r²SCAN+rVV10 gives K2SrCeSe4 in P2/m an electron effective mass of 28.00 m₀.